Task: estimate the r2SCAN result for Na2Hf5N6 in R-3m.
Answer: total spin moment 0.00 μB per formula unit

Q: What does r2SCAN give for InSnTe in R-3m?
A: The magnetic moment is 0.00 μB/formula unit.

Task: estimate the r2SCAN+rVV10 result for Zn4Te3S in Pmm2.
Answer: net magnetic moment 0.00 μB per formula unit

Task: estimate the r2SCAN+rVV10 result for RbCuTe4 in P212121.
Answer: total magnetic moment 0.00 μB/formula unit